Crystal & Symmetry & Theory & Unit-cell volume (Z = 2) [Å³] \\
\hline
TaY$_4$N$_5$ & I4 & r2SCAN+rVV10 & 271.4 \\